Calculated properties

## Al1 Fe6 Ge1 in P4/mmm
PBEsol+DMFT at 600 K with a fixed double counting results
magnetic ions' share of the states at the poorer edge of the gap by DMFT, taken as 0 if there is no gap or a wide band sets it: 0.00 %
electronic heat capacity coefficient by DMFT: 251.2 mJ/(mol K²)

## Sr6BiFe(BO3)6 in R-3
r2SCAN+U results
vibrational entropy (50 K): 51 J/(mol K)
vibrational entropy (100 K): 182 J/(mol K)
vibrational entropy (200 K): 435 J/(mol K)
vibrational entropy (298 K): 634 J/(mol K)
vibrational entropy (600 K): 1072 J/(mol K)
vibrational entropy (1000 K): 1443 J/(mol K)

## Sc3AlN in Pm-3m
PET-OMAD-S (machine-learned potential) results
lowest optical phonon at the zone centre (negative if imaginary): 217.8 cm⁻¹
mean linear thermal expansion coefficient at 300 K: 8.921 10⁻⁶/K
mean Grüneisen parameter at 300 K: 1.369
heat capacity at constant pressure at 300 K: 107.60 J/(mol K)
entropy at 298.15 K: 111.15 J/(mol K)

## Pt1 Ta2 Ti2 in I4/mmm
r2SCAN meta-GGA results
energy above hull: 65 meV/atom
cohesive energy: 6.65 eV/atom
states at Fermi level: 0.81 per eV per atom
unenhanced Sommerfeld coefficient: 9.55 mJ/(mol K²)
density: 12.99 g/cm³
formation energy with spin-orbit coupling: -0.455 eV/atom

## As3 Bi1 La4 in Pmmm
r2SCAN+rVV10 results
energy above hull: 37 meV/atom
cohesive energy: 5.25 eV/atom
states at Fermi level: 0.04 per eV per atom
unenhanced Sommerfeld coefficient: 0.88 mJ/(mol K²)
density: 6.59 g/cm³
formation energy with spin-orbit coupling: -1.668 eV/atom

## Co1 Rh1 Zr2 in P21/m
r2SCAN meta-GGA results
energy above hull: 69 meV/atom
cohesive energy: 5.91 eV/atom
states at Fermi level: 0.50 per eV per atom
unenhanced Sommerfeld coefficient: 4.76 mJ/(mol K²)
density: 8.32 g/cm³

## TbAl2Si2 in P-3m1
r2SCAN meta-GGA results
energy above hull: 0.0 meV/atom
states at Fermi level: 0.31 per eV per atom
unenhanced Sommerfeld coefficient: 3.65 mJ/(mol K²)
density: 4.46 g/cm³

## F3 Li7 O6 V2 in C2/m
harmonic phonons (r2SCAN+U, with PBEsol+U's Born charges) results
vibrational entropy at 298 K by r2SCAN+U: 284 J/(mol K)
harmonic heat capacity at 298 K by r2SCAN+U: 342 J/(mol K)
lowest phonon among the waves that double the cell (negative if imaginary) by r2SCAN+U: 43 cm⁻¹
ratio of the lowest phonon gap's upper edge to its lower (1 if there is no gap) by r2SCAN+U: 1
highest phonon at Γ without the LO shift by r2SCAN+U: 751 cm⁻¹
most imaginary phonon (negative, or 0 if there is none) by r2SCAN+U: 0 cm⁻¹

## Ba6 In1 Mg23 in Fm-3m
r2SCAN meta-GGA results
energy above hull: 46 meV/atom
cohesive energy: 1.87 eV/atom
states at Fermi level: 0.57 per eV per atom
unenhanced Sommerfeld coefficient: 40.2 mJ/(mol K²)
density: 2.74 g/cm³

## Nb2 Si6 W1 in C222
r2SCAN meta-GGA results
energy above hull: 22 meV/atom
cohesive energy: 5.87 eV/atom
states at Fermi level: 0.28 per eV per atom
unenhanced Sommerfeld coefficient: 5.94 mJ/(mol K²)
density: 7.03 g/cm³
formation energy with spin-orbit coupling: -0.431 eV/atom

## Fe2 Ni2 Ta1 Zn1 in P-4m2, superlattice with 2/2 periodicity
PBEsol+DMFT results
electronic heat capacity coefficient γ: 27.534 mJ/(mol K²)

## Ni2Co3O8 in P-1
r2SCAN+U results
isochoric heat capacity (50 K): 14 J/(mol K)
isochoric heat capacity (100 K): 61 J/(mol K)
isochoric heat capacity (200 K): 161 J/(mol K)
isochoric heat capacity (298 K): 225 J/(mol K)
isochoric heat capacity (600 K): 294 J/(mol K)
isochoric heat capacity (1000 K): 312 J/(mol K)